Computed values

## Y2ZnSi2 in P4/mbm
r²SCAN results
ΔE_hull: 69 meV atom⁻¹
cohesive energy per atom: 4.54 eV per atom
DOS at the Fermi level: 0.27 per eV per atom
bare electronic specific heat coefficient γ: 3.15 mJ/(mol K²)
mass density: 4.90 g/cm3

## Ce2PrTbN4 in P2/m
r²SCAN results
ΔE_hull: 14 meV atom⁻¹
DOS at the Fermi level: 0.48 per eV per atom
bare electronic specific heat coefficient γ: 9.04 mJ/(mol K²)
mass density: 8.12 g/cm3
total magnetic moment without the 4f contributions of Pr and Tb: 0.00 μB per formula unit

## ordered Ta1.5Nb0.5W in P4/mmm
PBEsol+DMFT results
Sommerfeld parameter γ: 7.062 mJ/(mol K²)

## Hg3CdS4 in I-42m
r²SCAN+rVV10 results
phonon entropy at 50 K: 91.2 J/(mol K)
phonon entropy at 100 K: 164.0 J/(mol K)
phonon entropy at 200 K: 271.2 J/(mol K)
phonon entropy at 298 K: 343.2 J/(mol K)
phonon entropy at 600 K: 477.6 J/(mol K)
phonon entropy at 1000 K: 578.4 J/(mol K)

## ZrS2 in P21/m
PET-OMAD-S (machine-learned potential) results
lowest zone-center optical phonon frequency (negative if imaginary): 103.0 1/cm
average linear thermal expansion coefficient at 300 K: 9.938 ×10⁻⁶ K⁻¹
Grüneisen constant γ at 300 K: 1.206
isobaric heat capacity at 300 K: 67.98 J/(mol K)
entropy (298.15 K): 80.25 J/(mol K)
expt.: ZrS2 (P-3m1): linear thermal expansion coefficient = 11.7 10⁻⁶/K (300 to 1273 K), heat capacity = 68.8 J/(mol K) (298 K), standard entropy = 18.7 cal/(mol K) (298 K)

## LaAgNiZn in R3m, at the lattice parameters of LaRhNiZn
PBEsol+DMFT results
Sommerfeld parameter γ: 6.748 mJ/(mol K²)

## amorphous Si33S67
r²SCAN+rVV10 results
remark: a learned potential made the glass
phonon entropy S_ph (T = 300 K): 3.09 k_B per atom
energy of zero-point motion: 55.6 meV atom⁻¹

## HfNi2Cu in Pmmn
r²SCAN results
ΔE_hull: 47 meV atom⁻¹
cohesive energy per atom: 5.24 eV per atom
DOS at the Fermi level: 0.47 per eV per atom
bare electronic specific heat coefficient γ: 4.44 mJ/(mol K²)
mass density: 11.44 g/cm3
heat of formation with spin-orbit effects included: -0.354 eV per atom

## Ba3Pt7B2 in R-3m
a learned potential, harmonic, at constant volume, without any electrons' part, on a structure that the potential relaxed and DFT didn't results
lattice specific heat C_v at 298 K (harmonic phonons, ML potential): 276 J/(mol K)

## TaRhIr2 in P4/mmm
PET-OMAD-S (machine-learned potential) results
lowest zone-center optical phonon frequency (negative if imaginary): 130.9 1/cm
average linear thermal expansion coefficient at 300 K: 6.481 ×10⁻⁶ K⁻¹
Grüneisen constant γ at 300 K: 2.120
isobaric heat capacity at 300 K: 96.36 J/(mol K)
entropy (298.15 K): 135.24 J/(mol K)

## Ba2Ag5Ga3 in P-4m2
r²SCAN results
ΔE_hull: 24 meV atom⁻¹
cohesive energy per atom: 2.98 eV per atom
DOS at the Fermi level: 0.39 per eV per atom
bare electronic specific heat coefficient γ: 9.1 mJ/(mol K²)
mass density: 7.18 g/cm3

## Ti4FeCo in Cmmm
r²SCAN results
ΔE_hull: 40 meV atom⁻¹
cohesive energy per atom: 4.86 eV per atom
DOS at the Fermi level: 0.82 per eV per atom
bare electronic specific heat coefficient γ: 11.64 mJ/(mol K²)
mass density: 5.87 g/cm3

## CuCrS2 in R3m
r²SCAN results
constant-volume heat capacity at 50 K: 20.4 J/(mol K)
constant-volume heat capacity at 100 K: 48.8 J/(mol K)
constant-volume heat capacity at 200 K: 79.2 J/(mol K)
constant-volume heat capacity at 298 K: 89.2 J/(mol K)
constant-volume heat capacity at 600 K: 97.2 J/(mol K)
constant-volume heat capacity at 1000 K: 98.8 J/(mol K)

## LiScPd2 in P4/mmm
PET-OMAD-S (machine-learned potential) results
average linear thermal expansion coefficient at 300 K: 13.79 ×10⁻⁶ K⁻¹
Grüneisen constant γ at 300 K: 1.710
isobaric heat capacity at 300 K: 92.72 J/(mol K)
entropy (298.15 K): 126.72 J/(mol K)

## Ta2Co in I4/mcm, uniaxially strained by +3% along [110]
PBEsol+DMFT results
Sommerfeld parameter γ: 6.315 mJ/(mol K²)

## RhCo5Ir3 in Imm2
PBEsol+DMFT results
Sommerfeld parameter γ: 45.549 mJ/(mol K²)

## CrRh5(010) in Cmmm, 5.6 Å thick film
PBEsol+DMFT results
Sommerfeld parameter γ: 33.858 mJ/(mol K²)

## Mo2Rh in I4/mmm
r²SCAN results
ΔE_hull: 83 meV atom⁻¹
cohesive energy per atom: 5.61 eV per atom
DOS at the Fermi level: 0.42 per eV per atom
bare electronic specific heat coefficient γ: 2.94 mJ/(mol K²)
mass density: 10.91 g/cm3

## Cr4As3P in Pmm2
r²SCAN results
ΔE_hull: 10 meV atom⁻¹
cohesive energy per atom: 3.68 eV per atom
DOS at the Fermi level: 0.33 per eV per atom
bare electronic specific heat coefficient γ: 6.16 mJ/(mol K²)
mass density: 5.94 g/cm3

## TaMoSe2S2 in P-6m2
r²SCAN+rVV10 results
ΔE_hull: 0.0 meV atom⁻¹
cohesive energy per atom: 5.30 eV per atom
DOS at the Fermi level: 0.38 per eV per atom
bare electronic specific heat coefficient γ: 5.40 mJ/(mol K²)
mass density: 6.87 g/cm3
heat of formation with spin-orbit effects included: -0.980 eV per atom

## NaCuPu2O8 in P-1
r²SCAN results
ΔE_hull: 110 meV atom⁻¹
cohesive energy per atom: 4.95 eV per atom
DOS at the Fermi level: 0.04 per eV per atom
bare electronic specific heat coefficient γ: 1.3 mJ/(mol K²)
mass density: 7.64 g/cm3
heat of formation with spin-orbit effects included: -2.186 eV per atom

## Cu2Sb with Al on 2 of 8 Sb sites
r²SCAN results
remark: it fails the test of stability
ΔV/V on formation from the elements: -8.55 %
energy of formation ΔE_f: 0.0232 eV/atom
formation energy relative to competing phases: 0.090 eV/atom

## Sr2Au7In2 in C2/m
r²SCAN results
ΔE_hull: 59 meV atom⁻¹
cohesive energy per atom: 3.45 eV per atom
DOS at the Fermi level: 0.32 per eV per atom
bare electronic specific heat coefficient γ: 8.4 mJ/(mol K²)
mass density: 11.76 g/cm3
heat of formation with spin-orbit effects included: -0.507 eV per atom

## HfRu2In in Fm-3m
PBEsol+DMFT results
Sommerfeld parameter γ: 10.852 mJ/(mol K²)